DFT results

Task: estimate the PBEsol+DMFT at 600 K, paramagnetic result for cubic Pb3Ni3O11 (space group Pn-3) (double counting: following, bands: pbesol, kelvin: 600).
Answer: charge gap of the paramagnetic DMFT solution 0.0 eV, DMFT quasiparticle mass enhancement m*/mb 1.05, coefficient of the T-linear electronic heat capacity per formula unit in DMFT 11.4 mJ/(mol K²), max. long-lived local moment mz (DMFT, PM phase) 0.00 Bohr magnetons and largest instantaneous local magnetic moment along one axis from DMFT 1.21 Bohr magnetons

Task: estimate the PBEsol+DMFT at 600 K with a fixed double counting, paramagnetic result for Fe5GeSi4 (space group R-3m) (double counting: fixed, bands: pbesol, kelvin: 600).
Answer: charge gap of the paramagnetic DMFT solution 0.0 eV, DMFT quasiparticle mass enhancement m*/mb 1.50, coefficient of the T-linear electronic heat capacity per formula unit in DMFT 16.3 mJ/(mol K²), max. long-lived local moment mz (DMFT, PM phase) 0.45 Bohr magnetons and largest instantaneous local magnetic moment along one axis from DMFT 1.70 Bohr magnetons